Simulation summary

Within r²SCAN+rVV10, C20H15AuN2Sn (No. 15) is found to have a number of electrons in occupied 2p states per N atom of 3.7, a barycentre of the filled part of the N 2p band referenced to the valence band edge Ev of -3.48 eV, a number of electrons in occupied 1s states per H atom of 0.7, a barycentre of the filled part of the H 1s band referenced to the valence band edge Ev of -5.13 eV, a number of electrons in occupied 5d states per Au atom of 9.5 and a barycentre of the filled part of the Au 5d band referenced to the valence band edge Ev of -2.21 eV.
Holes in Ga3BN4 (Cm) was studied in r²SCAN+SOC, where its Seebeck coefficient (1e+18 cm⁻³ doping, 600 K) equals 605 μV/K, its Seebeck coefficient (1e+19 cm⁻³ doping, 600 K) equals 408 μV/K, its Seebeck coefficient (1e+20 cm⁻³ doping, 600 K) equals 222 μV/K and its Seebeck coefficient (1e+21 cm⁻³ doping, 600 K) equals 115 μV/K.
MgMn2WO6 (P21/c) was studied in r²SCAN+U, where its density-of-states mass of conduction electrons equals 2.5 m0, its Nc at 300 K equals 9.9e+19 cm⁻³, its energy difference from the first conduction band to the next with the same spin equals 0.12 eV, its hole effective mass mh* equals 5.3 m0, its valence-band density-of-states effective mass equals 8.1 m0 and its effective valence band density of states (300 K) equals 5.8e+20 cm⁻³.
BaCa11Si4Se10 (No. 11) was studied in r²SCANh, where its computed direct band gap equals 1.30 eV, its computed Eg (with SOC) equals 1.30 eV, its theoretical density equals 3.58 g/cm3 and its signed distance to the hull of all other phases (positive above) equals 37 meV/atom.